Q: What does r2SCAN meta-GGA give for tetragonal AgTeSe$_{2}$ [I4/mmm, tetragonal]?
A: The cell volume V is 188.3 Å³ and the number of formula units Z is 2.

Task: estimate the r2SCAN meta-GGA result for tetragonal CdAu$_{2}$Zr$_{3}$ [P4/mmm, tetragonal].
Answer: cell volume V (6 atoms) 120.5 Å³